DFT results

r2SCAN+rVV10 gives monoclinic TlAuSe (space group No. 12) a volumetric mass density of 9.65 g/cm3 and a cohesive energy of the solid of 3.20 eV/atom.
r²SCAN predicts that ThNi2B2C (space group I4/mmm) has a net spin moment of 0.0 μB/atom.